First-principles data

| compound | symmetry | system | theory | result |
|---|---|---|---|---|
| Al3 Cu1 Ge6 Li2 N12 | Pc | (010)-oriented surface | r2SCAN meta-GGA | surface energy 1.80 J/m2 |
| C₈H₆Br₂O | P2₁2₁2₁ | - | r2SCAN+rVV10 | field gradient Vzz (O) -17.9 ×10²¹ V/m²; field gradient's asymmetry (O) 0.24; quadrupole coupling size (O) 11.1 MHz; highest NQR line (O) 3.29 MHz |
| Ga2 Ru2 V3 | R3̄m | - | r2SCAN meta-GGA | electrons per atom (filled shells, V 3d) 3.9; band centre from the Fermi level (filled shells, V 3d) -2.08 eV; electrons per atom (filled shells, Ru 4d) 7.4; band centre from the Fermi level (filled shells, Ru 4d) -3.11 eV; electrons per atom (filled shells, Ga 4s) 1.1; band centre from the Fermi level (filled shells, Ga 4s) -7.77 eV |
| Y6Al2Bi | Immm | - | r2SCAN meta-GGA | states at the Fermi level 0.67 per eV per atom |